Calculations on Y₄Cr₂NbSbO₁₄ [C2/m] (element: Y) with a learned potential, harmonic, at constant volume, on a structure that the potential relaxed and DFT didn't yield a harmonic phonon heat capacity at 298 K calculated with a machine-learned potential of 414 J/(mol K).
With a learned potential, harmonic, at constant volume, without any electrons' part, on a structure that the potential relaxed and DFT didn't, we obtain for Cu2MoO5 [C2/m] a harmonic phonon heat capacity at 298 K calculated with a machine-learned potential of 151.2 J/(mol K).
Calculations on InSi₃N₅ [Pna2₁] with PET-MAD, harmonic, at constant volume, on a structure that the potential relaxed and DFT didn't yield a harmonic phonon heat capacity at 298 K calculated with a machine-learned potential of 132.3 J/(mol K).
Calculations on CaNiMoO₄(O₂) [P1̄] with PET-OMat, harmonic, at constant volume, on a structure that the potential relaxed and DFT didn't yield a harmonic phonon heat capacity at 298 K calculated with a machine-learned potential of 172.8 J/(mol K).
With PET-OMat, harmonic, at constant volume, on a structure that the potential relaxed and DFT didn't, we obtain for Bi₂CoSnO₆ [C2/c] a harmonic phonon heat capacity at 298 K calculated with a machine-learned potential of 209 J/(mol K).
With PET-MAD, harmonic, at constant volume, on a structure that the potential relaxed and DFT didn't, we obtain for La₂WO₅(O₂) [P3] a harmonic phonon heat capacity at 298 K calculated with a machine-learned potential of 194 J/(mol K).
With PET-MAD, harmonic, at constant volume, on a structure that the potential relaxed and DFT didn't, we obtain for TaNbSi₂N₆ [C2/c] a harmonic phonon heat capacity at 298 K calculated with a machine-learned potential of 159 J/(mol K).
With PET-MAD, harmonic, at constant volume, on a structure that the potential relaxed and DFT didn't, we obtain for NiGa2Sb3 [P3m1] a harmonic phonon heat capacity at 298 K calculated with a machine-learned potential of 142.8 J/(mol K).